| Crystal | Symmetry | Case | Method | Remark | Result |
|---|---|---|---|---|---|
| Mg2CdO3 | I4/mmm | bands: hse06, direction: fastest, kelvin: 300, field: 100, length: 50 | ensemble Monte Carlo (on r²SCAN's valleys corrected by HSE06) | - | electron peak velocity v_peak 2.427 10⁷ cm/s; E-field to attain 90% of max. electron velocity 390 kV/cm; electron drift velocity vd at E = 100 kV/cm 1.07 10⁷ cm/s; average carrier energy for electrons under a 100 kV/cm applied field 0.052 eV; average electron velocity over the first 50 nm at 100 kV/cm 1.01 10⁷ cm/s; electron drift mobility in the field direction from Monte Carlo simulation 190 cm²/(V s) |
| monoclinic AgCuIn₂S₄ (silver copper indium sulfide) | No. 7 | bands: hse06, direction: fastest, kelvin: 300, field: 100, length: 50 | ensemble Monte Carlo (on r²SCAN's valleys corrected by HSE06) | - | electron peak velocity v_peak 1.97 10⁷ cm/s; E-field to attain 90% of max. electron velocity 20 kV/cm; field E_peak of maximum electron drift velocity 28 kV/cm; relative decrease in electron velocity between the peak-velocity field and twice that field 29 %; electron drift velocity vd at E = 100 kV/cm 0.89 10⁷ cm/s; average carrier energy for electrons under a 100 kV/cm applied field 0.986 eV |
| tetragonal LiZn₂AlS₄ (lithium zinc aluminum sulfide) | No. 82 | bands: hse06, direction: fastest, kelvin: 300, field: 100, length: 50, height: 0.15 | ensemble Monte Carlo (on r²SCAN's valleys corrected by HSE06, with an input set by hand) | with an input chosen by hand | electron peak velocity v_peak 1.16 10⁷ cm/s; E-field to attain 90% of max. electron velocity 61 kV/cm; relative decrease in electron velocity between the peak-velocity field and twice that field 11 %; electron drift velocity vd at E = 100 kV/cm 1.15 10⁷ cm/s; average carrier energy for electrons under a 100 kV/cm applied field 0.133 eV; average electron velocity over the first 50 nm at 100 kV/cm 1.24 10⁷ cm/s |
| cubic LiBeP (lithium beryllium phosphide) | No. 216 | bands: hse06, direction: fastest, kelvin: 300, field: 100, length: 50, screening: 0.054 | ensemble Monte Carlo (on r²SCAN's valleys corrected by HSE06, with an input set by hand) | with an input chosen by hand | electron peak velocity v_peak 1.95 10⁷ cm/s; E-field to attain 90% of max. electron velocity 120 kV/cm; relative decrease in electron velocity between the peak-velocity field and twice that field 16 %; electron drift velocity vd at E = 100 kV/cm 1.64 10⁷ cm/s; average carrier energy for electrons under a 100 kV/cm applied field 0.098 eV; average electron velocity over the first 50 nm at 100 kV/cm 1.54 10⁷ cm/s |